{"compound": "orthorhombic AlZn2Cu3", "space_group": "Cmmm", "system": "(100)-oriented surface", "method": "DFT-r2SCAN", "work function [eV]": 4.77}
{"compound": "trigonal CrZnNaF6", "space_group": "P-31c", "method": "r2SCAN+U", "formation energy [eV per atom]": -2.92}
{"compound": "Ba3UZrS6", "space_group": "R-3c", "method": "r2SCAN+rVV10", "quadrupole coupling size (Zr) [MHz]": 38.6, "highest NQR line (Zr) [MHz]": 11.6, "field gradient Vzz (S) [×10²¹ V/m²]": -1.22, "field gradient's asymmetry (S)": 0.71, "quadrupole coupling size (S) [MHz]": 2.05, "highest NQR line (S) [MHz]": 1.11}
{"compound": "cubic EuBr2", "space_group": "Fm-3m", "method": "DFT-r2SCAN", "bulk modulus [GPa]": 32}